* Cu2 La4 Li1 Si4 Zn1 (No. 44): BEEF-vdW conventional cell volume (24 atoms) 533.4 Å³
* Ag2 Ga2 Ge1 O6 (No. 12): WC conventional cell volume (Z = 2) 281.2 Å³
* BaZn7Pd8F48 (P-1): r2SCAN0 conventional cell volume (64 atoms) 805.1 Å³
* L12 MnPt3 (No. 221): MACE-MPA-0 (machine-learned potential) conventional cell volume 60.66 Å³, number of atoms in the cell 4